Simulation summary

Calculations on ZrCo2Pt (P4/mmm) with DFT-r2SCAN yield an interband ε2 (3 eV) of 25 and an interband ε2 (5 eV) of 9.0.
Calculations on N_Se in Te2Se (P63mc) (at the allowed chemical potentials that minimize its formation energy) with r2SCAN+rVV10 with HSE06 band edges yield a formation energy with Fermi level at valence band top (charge +3) of 2.39 eV, a formation energy with Fermi level at valence band top (charge +1) of 3.72 eV and a formation energy with Fermi level at valence band top (charge -1) of 3.73 eV.
With DFT-r2SCAN, we obtain for Mg3RhIn4 (I4/mmm) a reflectance (450 nm) of 65 %, a reflectance (550 nm) of 68 %, a reflectance (633 nm) of 68 % and a reflectance (650 nm) of 68 %.
Calculations on CuGaSnTe4 (I-4) (temperature: 600, bands: hse06, carriers: electrons, doping: 19) with strained cells' levels (r2SCAN, without spin-orbit coupling) yield an electrons' deformation potential of 1.0 eV.